formula  symmetry  method  field gradient Vzz (O) [×10²¹ V/m²]  field gradient's asymmetry (O)  quadrupole coupling size (O) [MHz]  highest NQR line (O) [MHz]
calcite-type SrCO3  R-3c  r2SCAN  12.1  0.98  7.51  1.99